formula  space group  theory  result  expt.
LaPdIn5  P4/mmm  r2SCAN meta-GGA  shear modulus 31.8 GPa; Young's modulus E 82.1 GPa; Poisson ratio 0.29; ρ_calc 7.87 g cm⁻³; bulk modulus −V(∂P/∂V) 65.8 GPa; A_U 0.13  -
YMnZn11  C2/m  r2SCAN meta-GGA  shear modulus 57.9 GPa; Young's modulus E 144 GPa; Poisson ratio 0.24; ρ_calc 7.23 g cm⁻³; bulk modulus −V(∂P/∂V) 92.1 GPa; A_U 0.28  -
Sc2Ni3P4  P-4m2  r2SCAN meta-GGA  shear modulus 84 GPa; Young's modulus E 213 GPa  -
Mg2ZnF6  Pnnm  r2SCAN meta-GGA  shear modulus 37.8 GPa; Young's modulus E 96.2 GPa; Poisson ratio 0.27; ρ_calc 3.66 g cm⁻³; bulk modulus −V(∂P/∂V) 64.5 GPa; A_U 0.87  -
MnCo5Ga2  P4/mmm  r2SCAN meta-GGA  shear modulus 95 GPa; Young's modulus E 243 GPa  -
Sr2LaIrO6  C2/m  r2SCAN meta-GGA  shear modulus 31.6 GPa; Young's modulus E 87.9 GPa; Poisson ratio 0.39; ρ_calc 6.74 g cm⁻³; bulk modulus −V(∂P/∂V) 131 GPa; A_U 8.8  -
GaAl2Sb3  Cc  r2SCAN+rVV10  shear modulus 32.9 GPa; Young's modulus E 82.9 GPa; Poisson ratio 0.26; ρ_calc 4.68 g cm⁻³; bulk modulus −V(∂P/∂V) 57.0 GPa; A_U 0.44  -
SiB2S3  R-3m  r2SCAN meta-GGA  shear modulus 8 GPa; Young's modulus E 21 GPa  -
NaPrTiO4  P4/nmm  r2SCAN meta-GGA  shear modulus 57.1 GPa; Young's modulus E 149 GPa; Poisson ratio 0.30; ρ_calc 5.02 g cm⁻³; bulk modulus −V(∂P/∂V) 125 GPa; A_U 0.51  -
La2CoSnO6  P21/c  r2SCAN+U  shear modulus 63.6 GPa; Young's modulus E 168 GPa; Poisson ratio 0.32; ρ_calc 6.97 g cm⁻³; bulk modulus −V(∂P/∂V) 156 GPa; A_U 0.15  -
Zr6CuGa2  P-62m  r2SCAN meta-GGA  shear modulus 51.6 GPa; Young's modulus E 134 GPa; Poisson ratio 0.30; ρ_calc 6.85 g cm⁻³; bulk modulus −V(∂P/∂V) 112 GPa; A_U 0.05  -
Ti3PdZn2  Pmmm  r2SCAN meta-GGA  shear modulus 56.8 GPa; Young's modulus E 149 GPa; Poisson ratio 0.31; ρ_calc 6.85 g cm⁻³; bulk modulus −V(∂P/∂V) 128 GPa; A_U 1.8  -
Se2S  P1  r2SCAN+rVV10  shear modulus 8.0 GPa; Young's modulus E 20.4 GPa; Poisson ratio 0.27; ρ_calc 3.69 g cm⁻³; bulk modulus −V(∂P/∂V) 12.8 GPa; A_U 3.2  -
LiGeTe2  P-1  r2SCAN+rVV10  shear modulus 13.9 GPa; Young's modulus E 34.4 GPa; Poisson ratio 0.24; ρ_calc 4.91 g cm⁻³; bulk modulus −V(∂P/∂V) 21.5 GPa; A_U 0.78  LiGeTe2 (triclinic): density = 4.9 g/cm³ (X-ray density)
SrZnSi2  Cmcm  r2SCAN meta-GGA  shear modulus 40.3 GPa; Young's modulus E 100 GPa; Poisson ratio 0.24; ρ_calc 4.22 g cm⁻³; bulk modulus −V(∂P/∂V) 63.0 GPa  -
ZrMnP  Pnma  r2SCAN meta-GGA  shear modulus 111 GPa; Young's modulus E 271 GPa; Poisson ratio 0.22; ρ_calc 6.62 g cm⁻³; bulk modulus −V(∂P/∂V) 159 GPa; A_U 0.25  -